Formula; Space group; Theory; Result
Mn2SnO4 spinel; -; r²SCAN+U; "cell volume V 697.2 Å³; number of formula units Z 8"
trigonal Zn6SSe3Te2; P3m1; optB88-vdW; "volume of the conventional unit cell 294.8 Å³; number of formula units Z 1"
tetragonal BaZrN2; P4/nmm; PET-OMAD-S (machine-learned potential); conventional cell volume (Z = 2) 142.8 Å³
tetragonal Na2SrSnTe4; I-42m; HSE12s; "volume of the unit cell 520.7 Å³; number of atoms in the cell 16"